DFT results

VRb2Cl4F in #123 | r2SCAN+U+rVV10 | net magnetic moment μ: 0.00 μ_B/atom
Zn2Ti3 in #139 | r2SCAN meta-GGA | net magnetic moment μ: 0.13 μ_B/atom
MoTi2 in #139 | r2SCAN meta-GGA | net magnetic moment μ: 0.29 μ_B/atom
rock salt lanthanum monotelluride in #225 | r2SCAN meta-GGA | net magnetic moment μ: 0.00 μ_B/atom
C14H16N6NiO4S2 in #2 | r2SCAN+rVV10 | net magnetic moment μ: 0.05 μ_B/atom
VTi2CN2 in #71 | r2SCAN meta-GGA | net magnetic moment μ: 0.00 μ_B/atom
Pd7IrSm8Sb16 in #119 | r2SCAN meta-GGA (remark: 4f moments left out) | net magnetic moment μ: 0.00 μ_B/atom
CeKSe4 in #125 | r2SCAN+rVV10 | net magnetic moment μ: 0.00 μ_B/atom